CsRb2InCl6 (space group No. 146)
functional: DFT-r2SCAN
calculated band gap: 4.44 eV